Simulation summary

[r2SCAN+rVV10] BaCu2Al3 in P6/mmm: volume of the unit cell (Z = 1) = 113.9 Å³
[rev-vdW-DF2] CCl4 in Cmc21, No. 36: unit-cell volume (20 atoms) = 511.6 Å³, volume per atom = 25.58 Å³
[PBE+D3(BJ)] vanadium tin selenide (VSnSe4) in P2/m, No. 10: cell volume (Z = 1) = 134.1 Å³
[r²SCAN] intermetallic Ti4Pt5Zn in P4/mmm, No. 123: unit cell volume = 150.4 Å³, number of formula units Z = 1
[r²SCAN] intermetallic Pd2CuAu in R-3m, No. 166: cell volume (hexagonal axes, Z = 3) = 178.0 Å³, volume per atom = 14.83 Å³
[MS-B86bl] AgO in P42/mmc: unit cell volume = 59.46 Å³, number of formula units Z = 2, volume per atom = 14.86 Å³
[r2SCAN+U] titanium niobium oxide (Ti2NbO5) in P-1, No. 2: unit-cell volume = 1052 Å³, number of formula units Z = 12
[r²SCAN] intermetallic Zr3NbPd2 in P4/mmm, No. 123: unit cell volume = 115.0 Å³, number of atoms in the cell = 6
[r2SCAN+rVV10] W4Se3Te5 in Cm, No. 8: cell volume V = 577.7 Å³, number of formula units Z = 2
[PET-OMAD-S (machine-learned potential)] CaRu2BSi2 in P4/mmm: unit cell volume (6 atoms) = 88.53 Å³, volume per atom = 14.75 Å³
[revPBE+D3] cubic perovskite ZnKF3: cell volume V (5 atoms) = 70.35 Å³, volume per atom = 14.07 Å³
[PET-MAD-S 1.6 (machine-learned potential)] calcium yttrium tin carbide (CaY2SnC) in P4/mmm, No. 123: conventional cell volume = 118.5 Å³, number of atoms in the cell = 5
[r²SCAN] Y2CuIn in P4/mmm: unit cell volume = 94.82 Å³, number of formula units Z = 1, volume per atom = 23.70 Å³
[HSE] LiRbH2Br2Cl2 in P1, No. 1: cell volume V = 438.4 Å³, number of formula units Z = 2
[r²SCAN] vanadium rhenium germanide (V3Re2Ge) in P63/mmc, No. 194: unit-cell volume (Z = 2) = 162.1 Å³
[GGA-PBEsol] ordered Sn0.5Ge0.5Se2 in I-4, No. 82: unit-cell volume (12 atoms) = 342.8 Å³
[WC] BaSrAgBi in F-43m: unit cell volume = 534.0 Å³, number of atoms in the cell = 16
[r²SCAN] CsTl3F4 in Cm: unit cell volume (Z = 2) = 383.5 Å³, volume per atom = 23.97 Å³
[PET-OMAD-S (machine-learned potential)] intermetallic LaPt2Ga in R-3m, No. 166: cell volume V (hexagonal axes, Z = 3) = 246.7 Å³
[HSE] SnZrSr2Si2O10 in P-1, No. 2: volume of the unit cell = 212.0 Å³, number of formula units Z = 1, volume per atom = 13.25 Å³
[r²SCAN] SnSbO4 in I-4m2, No. 119: volume of the conventional unit cell (Z = 2) = 172.9 Å³
[vdW-DF3-opt2] ordered Ga2CS0.5Se0.5 in I-4, No. 82: cell volume = 264.7 Å³, number of atoms in the cell = 16
[r²SCAN] Ge4Mo3N9 in P63/mmc: cell volume V = 361.0 Å³, number of formula units Z = 2
[r²SCAN] intermetallic CrRh4CoAl2 in P4/mmm, No. 123: volume of the conventional unit cell = 105.7 Å³, number of formula units Z = 1